First-principles data

Crystal & Symmetry & Functional & Unit cell volume [Å³] & Number of formula units Z \\
\hline
Nb2WMo & Cmm2 & SCAN & 132.9 & 2 \\